Computed values

compound	symmetry	system	theory	vacuum work function [eV]
IrPt8	I4/mmm	(110) surface, 5.9 Å film	r2SCAN+SOC	5.6
rhombohedral ErHCl(0001) surface	#166	terminated by Cl over Er	r2SCAN+rVV10	3.2
tetragonal Pd$_{7}$BiTe$_{2}$(100) surface	#139	6.5 Å slab	PBEsol	4.5
TaNbCo	Fmmm	(110) surface, 8.5 Å film	HSE12	4.1
TaPd$_{3}$	-	(10$\bar{1}$0)-oriented film, ~14 Å thick ({10-10} of the parent hexagonal lattice), outermost Pd replaced by Ni	r2SCAN	4.8
Ta4CoN2	Cmcm	(010) surface	r2SCAN	3.7
rhombohedral Zr$_{3}$N$_{2}$(01$\bar{1}$2) surface	#167	-	r2SCAN+rVV10	3.0
cubic NiIrCuGa(111) surface	#216	terminated by Ga over Ir	r2SCAN	4.8
monoclinic Hf$_{5}$TiN$_{6}$(001) surface	#12	terminated by half a layer of Hf$_{2}$Ti over 3 N	r2SCAN	4.0